DFT results

r2SCAN meta-GGA run on Ca2ZnGe3 (Pmm2) finished: bare plasma frequency ω_pl = 4.15 eV, rms band velocity at the Fermi level = 7.22 ×10⁵ m/s, figure of merit ρ_0λ = 22.1 ×10⁻¹⁶ Ω m², ω_p,min = 2.94 eV, maximum plasma frequency = 5.45 eV, electrical resistivity times electron mean free path (ρ·λ) for transport along the best axis = 14.7 ×10⁻¹⁶ Ω m²
r2SCAN meta-GGA run on hexagonal YAg2Zn3 (P6/mmm) finished: bare plasma frequency ω_pl = 5.36 eV, rms band velocity at the Fermi level = 6.74 ×10⁵ m/s, figure of merit ρ_0λ = 12.7 ×10⁻¹⁶ Ω m², ω_p,min = 4.98 eV, maximum plasma frequency = 6.06 eV, electrical resistivity times electron mean free path (ρ·λ) for transport along the best axis = 10.9 ×10⁻¹⁶ Ω m²
r2SCAN meta-GGA run on hexagonal LaRuAl3 (P63/mmc) finished: bare plasma frequency ω_pl = 1.89 eV, rms band velocity at the Fermi level = 3.65 ×10⁵ m/s, figure of merit ρ_0λ = 51.5 ×10⁻¹⁶ Ω m², ω_p,min = 1.54 eV, maximum plasma frequency = 2.43 eV, electrical resistivity times electron mean free path (ρ·λ) for transport along the best axis = 30.0 ×10⁻¹⁶ Ω m²
r2SCAN meta-GGA run on monoclinic La2NiAg (P21/m) finished: bare plasma frequency ω_pl = 3.33 eV, rms band velocity at the Fermi level = 3.58 ×10⁵ m/s, figure of merit ρ_0λ = 17.1 ×10⁻¹⁶ Ω m², ω_p,min = 2.68 eV, maximum plasma frequency = 4.04 eV, electrical resistivity times electron mean free path (ρ·λ) for transport along the best axis = 11.8 ×10⁻¹⁶ Ω m²
r2SCAN meta-GGA run on rhombohedral ScCu4Ga2 (R-3m) finished: bare plasma frequency ω_pl = 5.37 eV, rms band velocity at the Fermi level = 5.59 ×10⁵ m/s, figure of merit ρ_0λ = 10.5 ×10⁻¹⁶ Ω m², ω_p,min = 4.45 eV, maximum plasma frequency = 5.78 eV, electrical resistivity times electron mean free path (ρ·λ) for transport along the best axis = 9.40 ×10⁻¹⁶ Ω m²
r2SCAN meta-GGA run on NbCoSi (P4/nmm) finished: bare plasma frequency ω_pl = 2.65 eV, rms band velocity at the Fermi level = 3.01 ×10⁵ m/s, figure of merit ρ_0λ = 22.3 ×10⁻¹⁶ Ω m², ω_p,min = 2.35 eV, maximum plasma frequency = 2.79 eV, electrical resistivity times electron mean free path (ρ·λ) for transport along the best axis = 20.7 ×10⁻¹⁶ Ω m²
r2SCAN meta-GGA run on tetragonal V4CrGa4 (I4/mmm) finished: bare plasma frequency ω_pl = 2.01 eV, rms band velocity at the Fermi level = 1.97 ×10⁵ m/s, figure of merit ρ_0λ = 26.6 ×10⁻¹⁶ Ω m², ω_p,min = 1.67 eV, maximum plasma frequency = 2.55 eV, electrical resistivity times electron mean free path (ρ·λ) for transport along the best axis = 18.7 ×10⁻¹⁶ Ω m²
r2SCAN meta-GGA run on CaRhGa (P4/nmm) finished: bare plasma frequency ω_pl = 2.34 eV, rms band velocity at the Fermi level = 4.24 ×10⁵ m/s, figure of merit ρ_0λ = 39.9 ×10⁻¹⁶ Ω m², ω_p,min = 1.21 eV, maximum plasma frequency = 2.74 eV, electrical resistivity times electron mean free path (ρ·λ) for transport along the best axis = 30.0 ×10⁻¹⁶ Ω m²
r2SCAN meta-GGA run on rhombohedral Y3Pd8Au (R3m) finished: bare plasma frequency ω_pl = 3.14 eV, rms band velocity at the Fermi level = 3.68 ×10⁵ m/s, figure of merit ρ_0λ = 19.3 ×10⁻¹⁶ Ω m², ω_p,min = 2.83 eV, maximum plasma frequency = 3.29 eV, electrical resistivity times electron mean free path (ρ·λ) for transport along the best axis = 18.0 ×10⁻¹⁶ Ω m²
r2SCAN meta-GGA run on triclinic Mg4Pd7Au (P-1) finished: bare plasma frequency ω_pl = 5.20 eV, rms band velocity at the Fermi level = 6.81 ×10⁵ m/s, figure of merit ρ_0λ = 13.1 ×10⁻¹⁶ Ω m², ω_p,min = 4.57 eV, maximum plasma frequency = 5.71 eV, electrical resistivity times electron mean free path (ρ·λ) for transport along the best axis = 11.0 ×10⁻¹⁶ Ω m²
r2SCAN meta-GGA run on trigonal ScMgPd2Ga2 (P-3m1) finished: bare plasma frequency ω_pl = 6.18 eV, rms band velocity at the Fermi level = 7.43 ×10⁵ m/s, figure of merit ρ_0λ = 9.90 ×10⁻¹⁶ Ω m², ω_p,min = 6.17 eV, maximum plasma frequency = 6.20 eV, electrical resistivity times electron mean free path (ρ·λ) for transport along the best axis = 9.76 ×10⁻¹⁶ Ω m²
r2SCAN meta-GGA run on orthorhombic TiNbMo (Fmm2) finished: bare plasma frequency ω_pl = 5.57 eV, rms band velocity at the Fermi level = 4.04 ×10⁵ m/s, figure of merit ρ_0λ = 7.23 ×10⁻¹⁶ Ω m², ω_p,min = 5.03 eV, maximum plasma frequency = 5.91 eV, electrical resistivity times electron mean free path (ρ·λ) for transport along the best axis = 6.57 ×10⁻¹⁶ Ω m²